rhombohedral LuScB$_2$S$_6$ in #148 by revTPSS (remark: doubtful: the result may have an error that comes from the set-up or the analysis) -> conventional cell volume (hexagonal axes, Z = 3) 582.6 Å³
AuCu I by CHGNet 0.3.0 (machine-learned potential) -> conventional cell volume 29.94 Å³, number of atoms in the cell 2, volume per atom 14.97 Å³
hexagonal YNbN$_2$ in #194 by PET-OMat-S (machine-learned potential) -> conventional cell volume 98.61 Å³, number of atoms in the cell 8
monoclinic Sc$_8$PtAu$_2$ in #12 by r²SCAN -> conventional cell volume 471.0 Å³, number of atoms in the cell 22, volume per atom 21.41 Å³
rhombohedral Pd$_2$Ir$_3$Ni$_2$ in #160 by SevenNet-0 (machine-learned potential) -> conventional cell volume (hexagonal axes) 289.2 Å³, number of formula units Z 3
rhombohedral NaCl in #160 by r²SCAN -> conventional cell volume (hexagonal axes, 24 atoms) 697.2 Å³
rhombohedral KScTe$_2$ in #166 by r2SCAN+rVV10 -> conventional cell volume (hexagonal axes, Z = 3) 383.4 Å³, volume per atom 31.95 Å³
Ca7Mn3F20 in P21/c by r2SCAN+U -> conventional cell volume (60 atoms) 784.8 Å³
monoclinic C$_4$H$_3$As$_3$ in #7 by HSE06+D3 -> conventional cell volume (Z = 2) 362.3 Å³
YRuGa3 in Pm-3m by r²SCAN -> conventional cell volume 261.0 Å³, number of formula units Z 3, volume per atom 17.40 Å³
calcite-type GaBO$_3$ by r2SCAN0 -> conventional cell volume (hexagonal axes) 251.7 Å³, number of atoms in the cell 30
tetragonal BaCaZr$_2$O$_6$ in #123 by r²SCAN -> conventional cell volume 143.9 Å³, number of formula units Z 1
SnP in P4/mmm by r²SCAN -> conventional cell volume 92.04 Å³, number of formula units Z 2
hexagonal Lu$_2$(CN$_2$)$_3$ in #191 by PBE -> conventional cell volume (11 atoms) 188.5 Å³
tetragonal CaNiSiN in #129 by r²SCAN -> conventional cell volume 111.3 Å³, number of atoms in the cell 8, volume per atom 13.91 Å³
cubic inverse Heusler Mn2RhSn in F-43m by r²SCAN -> conventional cell volume 252.2 Å³, number of atoms in the cell 16, volume per atom 15.76 Å³
hexagonal LaGa$_2$ in #191 by r²SCAN -> conventional cell volume 71.76 Å³, number of atoms in the cell 3, volume per atom 23.92 Å³
tetragonal IrNi$_4$ in #87 by PBEsol -> conventional cell volume (10 atoms) 111.3 Å³
triclinic C$_{17}$H$_{10}$N$_2$O$_4$ in #2 by r2SCAN+rVV10 -> conventional cell volume 662.6 Å³, number of formula units Z 2
tetragonal Pd$_8$Ge in #139 by r²SCAN -> conventional cell volume 266.6 Å³, number of atoms in the cell 18
Cu11Sb3 in Amm2 by r²SCAN -> conventional cell volume (28 atoms) 391.4 Å³
cubic Ti$_3$Sn in #221 by SevenNet-0 (machine-learned potential) -> conventional cell volume (Z = 1) 72.27 Å³
orthorhombic Rb$_2$Na$_2$HfS$_4$ in #21 by PBEsol -> conventional cell volume 576.5 Å³, number of atoms in the cell 18, volume per atom 32.03 Å³
monoclinic Bi$_2$RuCoO$_6$ in #12 by PBEsol -> conventional cell volume 233.7 Å³, number of atoms in the cell 20